## Zr₂PdAu₃Al₂ (P3m1, No. 156)
DFT-r2SCAN results
energy above hull: 49 meV/atom
cohesive energy: 4.80 eV/atom
states at Fermi level: 0.49 per eV per atom
unenhanced Sommerfeld coefficient: 9.20 mJ/(mol K²)
density: 10.71 g/cm³
formation energy with spin-orbit coupling: -0.712 eV/atom

## MgNi₂Pd₈ (P1̄, No. 2)
DFT-r2SCAN results
energy above hull: 39 meV/atom
cohesive energy: 4.14 eV/atom
states at Fermi level: 0.70 per eV per atom
unenhanced Sommerfeld coefficient: 18.1 mJ/(mol K²)
density: 10.39 g/cm³